We ran a learned potential on melt-quenched amorphous (Al₂O₃)₀.₄₅(Y₂O₃)₀.₃₈₅(SiO₂)₀.₁₆₅ and found that its density is 3.944 g/cm³, its number density is 77.684 atoms/nm³ and its mean coordination of the cations is 5.228.
When melt-quenched amorphous (SnO₂)₀.₄₅₂(SiO₂)₀.₂₅₈(ZrO₂)₀.₂₁₅(In₂O₃)₀.₀₇₅ is calculated with r²SCAN+rVV10 (remark: a learned potential made the glass), the density is 5.43 g/cm³.
When D019 GaMn₃ is calculated with r2SCAN, the density is 6.70 g/cm³, the energy above competing phases is 19 meV/atom, the cohesive energy is 3.28 eV/atom and the states at Fermi level is 0.59 per eV per atom. Experimentally, GaMn3 (tetragonal, I4/mmm) has a density of 7184 kg/m³ (300 K, from X-ray cell).
We ran r2SCAN on Ga22O5Se23 in Cm and found that its density is 4.70 g/cm³, its energy above competing phases is 60 meV/atom and its cohesive energy is 3.57 eV/atom.
We ran r²SCAN+rVV10 on melt-quenched amorphous (La₂O₃)₀.₂₆₆(ZrO₂)₀.₄₉₄(HfO₂)₀.₂₄₁ (remark: a learned potential made the glass) and found that its density is 6.463 g/cm³, its Young's modulus is 107.231 GPa, its mean coordination of the cations is 6.526, its mean bond length is 2.278 Å and its formation energy is -3.715 eV/atom.
We ran r2SCAN on YRhSb in P-62m and found that its density is 8.26 g/cm³, its energy above competing phases is 50 meV/atom, its cohesive energy is 5.10 eV/atom and its states at Fermi level is 0.54 per eV per atom.
We ran r2SCAN on V₁₅PaSr₂₄O₆₄ in R3m and found that its density is 4.61 g/cm³, its energy above competing phases is 31 meV/atom and its cohesive energy is 6.02 eV/atom.
When NbS₂ (niobium disulphide) in R3̄m is calculated with rev-vdW-DF2, the density is 4.50 g/cm³, the energy above competing phases is 41 meV/atom and the states at Fermi level is 0.61 per eV per atom. Experiment gives NbS2 (phase not stated) a density of 4.4 g/cm³.
We ran r²SCAN+rVV10 on zircon-type cerium(IV) silicate and found that its density is 5.10 g/cm³, its energy above competing phases is 22 meV/atom and its cohesive energy is 6.82 eV/atom.
We ran r²SCAN+rVV10 on Cr2SiBi in P4/nmm and found that its density is 7.96 g/cm³, its energy above competing phases is 248 meV/atom, its cohesive energy is 3.63 eV/atom and its states at Fermi level is 0.54 per eV per atom.
When melt-quenched amorphous Ge₃₁Se₃₃S₃₆ (at.%) is calculated with r²SCAN+rVV10 (remark: a learned potential made the glass), the density is 3.32 g/cm³.
When TiNb3 in R-3m is calculated with r2SCAN, the density is 7.62 g/cm³, the cohesive energy is 5.97 eV/atom and the states at Fermi level is 1.349 per eV per atom.
We ran r²SCAN+rVV10 on melt-quenched amorphous Si₀.₈₆Ca₀.₁₄O₀.₅₀₇N₀.₉₀₂ (remark: a learned potential made the glass) and found that its density is 2.943 g/cm³, its Young's modulus is 182.856 GPa, its mean coordination of the cations is 4.364, its mean bond length is 1.882 Å and its formation energy is -1.775 eV/atom.
We ran r2SCAN on Ti₄NiS₈ in C2/m and found that its density is 3.67 g/cm³, its energy above competing phases is -2 meV/atom, its cohesive energy is 5.04 eV/atom and its states at Fermi level is 0.33 per eV per atom.
When ReWB₄ in Pmmn is calculated with r2SCAN, the density is 12.31 g/cm³, the energy above competing phases is 1 meV/atom, the cohesive energy is 7.12 eV/atom and the states at Fermi level is 0.22 per eV per atom.
We ran r2SCAN on Zn₃Pt₄Hf in I4/mmm and found that its density is 15.77 g/cm³, its energy above competing phases is 113 meV/atom, its cohesive energy is 4.88 eV/atom and its states at Fermi level is 0.45 per eV per atom.